Within PBEsol, CsIO3 (R3m, rhombohedral) is found to have an entropy (298.15 K) of 161.35 J/(mol K). As measured, CsIO3 (phase not stated) has a standard entropy of 40 cal/(mol K) (298 K).
3R beta-CCuNS was studied in PBEsol, where its entropy (298.15 K) equals 101.64 J/(mol K).
AlAuSe2 (P42/m, tetragonal) was studied in r2SCAN, where its entropy (298.15 K) equals 156.84 J/(mol K).
AlNiRuTi (P4mm, tetragonal) was studied in PBEsol, where its entropy (298.15 K) equals 105.88 J/(mol K).
Within r2SCAN, Y2O2Te (yttrium oxytelluride) (I4/mmm, tetragonal) is found to have an entropy (298.15 K) of 138.50 J/(mol K).
AlGaO3 (R-3, rhombohedral) was studied in PET-OMAD-S (machine-learned potential), where its entropy (298.15 K) equals 68.50 J/(mol K).
CaMgSn (P4/nmm) was studied in PBEsol, where its entropy (298.15 K) equals 108.66 J/(mol K).
Within r2SCAN, MgCd2O3 (P-3m1) is found to have an entropy (298.15 K) of 139.50 J/(mol K).